First-principles data

Q: What does r²SCAN give for Pt3Ta2Se8 (space group Pbam)?
A: The net moment per formula unit is 0.00 μB.

Task: estimate the r²SCAN result for CuNi3Co4 (space group P2/m) (remark: another spin order may be lower).
Answer: net magnetic moment 9.35 μB/formula unit

Task: estimate the r2SCAN+U result for Ti3Rb4F13 (space group I-4m2) (remark: the magnetic order is undecided).
Answer: magnetic moment 3.0 μB per formula unit

Q: What does r²SCAN give for IrRhSr6Ba2 (space group Fm-3m)?
A: The total spin moment is 2.34 μB per formula unit.

Q: What does HSE give for Al3Fe2Mn (space group Cmmm) (remark: doubtful: the cells may be in different spin or electronic states, so their differences needn't come from the stated change)?
A: The total magnetic moment per formula unit is 0.26 μB.

Q: What does r²SCAN give for Nd2RhAg (space group P21/m) (remark: 4f moments left out)?
A: The total magnetic moment is 0.00 μB per formula unit.

Q: What does GGA-PBE give for Mo3V3C4 (space group Amm2)?
A: The net moment is 0.00 μB/formula unit.

Task: estimate the r²SCAN result for AmHF10B2 (space group P2_1/m).
Answer: total magnetization per formula unit 6.00 Bohr magnetons

Q: What does r²SCAN give for Ta16Al7LuO48 (space group Fmmm)?
A: The magnetic moment per formula unit is 0.00 μB.

Q: What does LDA give for Co2MnNiB2 (space group Fmm2) (remark: another spin order may be lower)?
A: The net magnetic moment is 4.55 μB/formula unit.

Q: What does r²SCAN give for CoFe2 (space group C2/m)?
A: The total spin moment per formula unit is 7.31 μB.

Task: estimate the r²SCAN result for Y2ReO5 (space group I4/m).
Answer: net magnetic moment 0.00 μB/formula unit

Q: What does r2SCAN+U+rVV10 give for TcMnBr6 (space group P-31m)?
A: The magnetic moment is 0.00 μB per formula unit.

Task: estimate the GGA-PBEsol result for Co3Ga (space group Fm-3m).
Answer: net magnetic moment 4.14 μB/formula unit

Task: estimate the r²SCAN result for Al4Ir2Re3W (space group P4mm).
Answer: magnetic moment 0.00 μB per formula unit

Task: estimate the r²SCAN result for NbNaN2 (space group P2/c).
Answer: net magnetic moment 0.00 μB/formula unit

Q: What does r2SCAN+U give for Mn2CdO4 (space group Fddd)?
A: The magnetic moment is 0.00 μB/formula unit.

Q: What does r²SCAN give for Re3YbO12 (space group P6_3/m)?
A: The magnetic moment is 1.00 μB/formula unit.

Q: What does r²SCAN give for Ta24Os5Au3 (space group P4/mmm)?
A: The total magnetization per formula unit is 0.00 Bohr magnetons.

Task: estimate the r²SCAN result for Zn4Pd5Sr3 (space group C2/m).
Answer: magnetic moment 0.00 μB/formula unit

Task: estimate the r2SCAN+rVV10 result for Co3NiS4 (space group R3m) (remark: the magnetic order is undecided).
Answer: total magnetic moment 0.00 μB per formula unit

Task: estimate the r2SCAN+U result for TaTiCoO6 (space group P4_2nm).
Answer: magnetic moment 0.00 μB/formula unit

Task: estimate the PBE+U result for Sn2Cr4O9F2 (space group C2/m) (remark: another spin order may be lower).
Answer: total magnetic moment per formula unit 8.01 μB

Q: What does r²SCAN give for W3SiC (space group Cmcm)?
A: The magnetic moment is 0.00 μB/formula unit.

Q: What does r²SCAN give for Al2Ni3Si3 (space group Pmmn)?
A: The total magnetic moment is 0.00 μB per formula unit.

Task: estimate the HSE result for FeMnO3 (space group Cc).
Answer: magnetic moment 0.00 μB per formula unit

Q: What does r²SCAN give for LiKO (space group Cmce)?
A: The magnetic moment per formula unit is 0.00 μB.

Task: estimate the r2SCAN+rVV10 result for InBS3 (space group P2_1/c).
Answer: magnetic moment 0.00 μB per formula unit

Task: estimate the LDA result for Au3AgPd2Cr2 (space group Fmmm) (remark: another spin order may be lower).
Answer: total spin moment per formula unit 8.32 μB

Task: estimate the r²SCAN result for HfNa2O3 (space group C2/m).
Answer: magnetic moment 0.00 μB per formula unit

Task: estimate the WC result for Pd2VHf2 (space group I4/mmm) (remark: another spin order may be lower).
Answer: net moment 2.66 μB/formula unit

Q: What does GGA-PBE give for Au2PtMn (space group I4/mmm)?
A: The total magnetic moment is 4.39 μB per formula unit.